HSE06 hybrid DFT run on AlSiTe (space group R-3m) finished: size of the change in the HSE06 band gap for 1% of stretch in the plane = 3.4 meV